CdInO(AsO4) [C2/c]; r²SCAN; conventional cell volume 428.5 Å³; number of formula units Z 4
Ti3TaCo4Al4 [Pmm2]; GGA-PBEsol; unit cell volume 161.4 Å³; number of atoms in the cell 12; volume per atom 13.45 Å³